First-principles data

| Compound | Symmetry | Method | Result |
|---|---|---|---|
| AsCu₄ | I4/m, No. 87 | hybrid DFT (HSE06) | theoretical E_gap 0.00 eV |
| Ba₅Cu₂Ga | I4/mcm, No. 140 | DFT (r2SCAN) | net magnetization 0.01 μB per atom |